First-principles data

monoclinic AgMoO2(PO4) [P21/c] by r2SCAN meta-GGA → B_0 72 GPa
tetragonal La2InBi4 [P-4m2] by r2SCAN+rVV10 → B_0 50 GPa
monoclinic LaMo2SbO9 [C2/c] by r2SCAN meta-GGA → B_0 42 GPa
orthorhombic In2STe2 [Imm2] by r2SCAN meta-GGA → B_0 20 GPa
monoclinic MgZn2TeO6 [C2/c] by r2SCAN meta-GGA → B_0 98 GPa
hexagonal Sm2Mn3Cu9P7 [P-6] by r2SCAN meta-GGA → B_0 118 GPa
tetragonal La5InS8 [I-4] by r2SCAN meta-GGA → B_0 66 GPa
rhombohedral CaAu8Bi3 [R3m] by r2SCAN meta-GGA → B_0 101 GPa